## ordered V2In0.5Al0.5 (P4/mmm)
r2SCAN meta-GGA results
mean Bader charge (V): 0.15 e
mean Bader charge (In): -0.57 e
mean Bader charge (Al): -0.04 e

## Ca2CrWO6 (P-1)
HSE06 hybrid DFT results
calculated least direct gap: 0.81 eV

## ScBr3 (R-3)
r2SCAN+rVV10 results
elastic constant (C15): -1.1 GPa

## NaInTiF6 (P312)
PET-MAD-S 1.6 (machine-learned potential) results
lowest optical phonon at the zone centre (negative if imaginary): 42.14 cm⁻¹

## Ba6Sc2Al4O15 (P2/c), aluminum-site magnesium, Wyckoff site 4g, x = 0.25, y = 0.25, z = 0.05, growth conditions minimizing the defect's E_form
r2SCAN with HSE06 band edges results
remark: further charges may be stable
formation energy with Fermi level in mid gap: -0.44 eV

## RbY(SeO3)Cl2 (P-1), (010)-oriented surface, outermost layer O, subsurface Cl
r2SCAN meta-GGA results
surface energy: 0.29 J/m2

## wurtzite ZnO, defect pair of zinc-site sodium and a zinc vacancy
HSE06 hybrid DFT results
remark: shallow levels aren't counted
lowest stable charge: -3 e

## Al3BC (P63/mmc), free holes
r2SCAN with spin–orbit coupling results
remark: The undoped crystal's own electrons and holes change the coefficient by 10 μV/K or more up to 10¹⁸ per cm³ at 600 K and up to 10¹⁹ at 900 K, and the second set's often at heavier doping and lower temperature too. Those values hang on the gap, and on giving electrons and holes the same relaxation time. r2SCAN usually makes a gap too narrow. HSE06 gives these bands a gap of 0.99 eV
Seebeck coefficient at 900 K (doping 1e+18 per cm³): 18 μV/K
Seebeck coefficient at 900 K (doping 1e+19 per cm³): 432 μV/K
Seebeck coefficient at 900 K (doping 1e+20 per cm³): 281 μV/K
Seebeck coefficient at 900 K (doping 1e+21 per cm³): 102 μV/K